Calculated properties

[r²SCAN+rVV10] Im-3m vanadium(110)/Fm-3m triiron aluminide (110): interface separation energy = 5.68 J/m^2, shortest nearest-neighbour distance across the interface = 2.45 angstrom, Φ(V) − Φ(Fe3Al) = 0.360 eV
[r²SCAN+rVV10] P63/mmc WSe2(0001) on R-3m Sr3V2O8(0001): interface separation energy = 0.39 J/m^2, shortest nearest-neighbour distance across the interface = 3.32 angstrom, dipole-induced potential shift at the interface = 0.43 eV
[r²SCAN+rVV10] P-3m1 Ni2In3(01-11)/Fm-3m tantalum nitride (100): interface separation energy = 1.71 J/m^2, shortest nearest-neighbour distance across the interface = 2.01 angstrom, Φ(Ni2In3) − Φ(TaN) = 1.18 eV
[r²SCAN+rVV10] chromium(110) deposited on gallium phosphate (01−12) (remark: this method failed a lab check: a work of adhesion's change between two substrates): work of interfacial separation per unit area = 2.12 J/m^2, min(W_sep, 2γ_metal) = 2.12 J/m^2, Young's contact angle = 109 deg
[r²SCAN+rVV10] R-3m KErS2(0001) on Pbam Pb3O4(110): interface separation energy = 0.263 J/m^2, shortest nearest-neighbour distance across the interface = 2.81 angstrom, dipole-induced potential shift at the interface = -1.85 eV
[r²SCAN+rVV10] P63/mmc La(0001) on P63/mmc Ti2AlC(0001): interface separation energy = 2.74 J/m^2, shortest nearest-neighbour distance across the interface = 3.02 angstrom, Φ(La) − Φ(Ti2AlC) = -1.43 eV
[r²SCAN+rVV10] Fm-3m KBr(110) on Fm-3m NaCl(100): interface separation energy = 0.260 J/m^2, shortest nearest-neighbour distance across the interface = 2.92 angstrom, dipole-induced potential shift at the interface = -0.389 eV
[r²SCAN+rVV10] P6_3/mmc boron nitride (0001)/P2_12_12_1 barium metasilicate (001): interface separation energy = 0.496 J/m^2, shortest nearest-neighbour distance across the interface = 1.54 angstrom, dipole-induced potential shift at the interface = 0.981 eV
[r²SCAN+rVV10] Fm-3m ScN(100) on Pn-3m SiC2N4(110): interface separation energy = 0.147 J/m^2, shortest nearest-neighbour distance across the interface = 2.25 angstrom, dipole-induced potential shift at the interface = -0.887 eV
[r²SCAN+rVV10] Pmn21 AgCu2PS4(010) on Pc Ag2ZnSiS4(010): interface separation energy = 0.74 J/m^2, shortest nearest-neighbour distance across the interface = 2.29 angstrom, dipole-induced potential shift at the interface = -0.28 eV
[r²SCAN+rVV10] Pnnm RuAs2(010) on F-43m GaP(110): interface separation energy = 1.68 J/m^2, shortest nearest-neighbour distance across the interface = 2.46 angstrom, dipole-induced potential shift at the interface = -0.27 eV
[r²SCAN+rVV10] F-43m cadmium selenide (110)/Fd-3m lutetium stannate (110): interface separation energy = 0.64 J/m^2, shortest nearest-neighbour distance across the interface = 2.25 angstrom, dipole-induced potential shift at the interface = 0.58 eV
[r²SCAN+rVV10] C2/m NbAs2(001) on Fm-3m CoSi2(111): interface separation energy = 3.10 J/m^2, shortest nearest-neighbour distance across the interface = 2.51 angstrom, Φ(NbAs2) − Φ(CoSi2) = -1.23 eV
[r²SCAN+rVV10] F-43m ScAuSn(100)/P6_3mc cadmium sulfide (10-10): interface separation energy = 0.967 J/m^2, shortest nearest-neighbour distance across the interface = 2.51 angstrom, dipole-induced potential shift at the interface = -0.822 eV
[r²SCAN+rVV10] P-3m1 MgO2H2(0001)/F-43m cadmium telluride (111)B, fit 2: interface separation energy = 0.573 J/m^2, shortest nearest-neighbour distance across the interface = 2.30 angstrom, dipole-induced potential shift at the interface = -3.40 eV
[r²SCAN+rVV10] P4/nmm NaMgAs(001)/R-3m cuprous ferrite (01-12): interface separation energy = 0.579 J/m^2, shortest nearest-neighbour distance across the interface = 2.40 angstrom, dipole-induced potential shift at the interface = -1.94 eV